{"formula": "InAl3Sb4", "sg": "No. 121", "case": "-1% biaxial strain in the (100) plane", "xc": "DD-r²SCANH", "calculated lowest direct band-gap energy E_dir [eV]": 1.814}
{"formula": "CClAs", "sg": "No. 107", "case": "at 1.5 GPa", "xc": "HSE06+D3", "calculated lowest direct band-gap energy E_dir [eV]": 3.603, "elastic modulus C11 [GPa]": 10.28, "elastic modulus C12 [GPa]": 14.44, "elastic modulus C13 [GPa]": 4.87, "elastic modulus C33 [GPa]": 27.82, "elastic modulus C44 [GPa]": -2.76}